Computed values

| Crystal | Symmetry | Functional | Energy above hull [meV/atom] | Cohesive energy [eV/atom] | States at Fermi level [per eV per atom] | Unenhanced Sommerfeld coefficient [mJ/(mol K²)] | Density [g/cm³] |
|---|---|---|---|---|---|---|---|
| CaRhAl11 | C2/m | r²SCAN | 54 | 3.89 | 0.36 | 10.9 | 3.32 |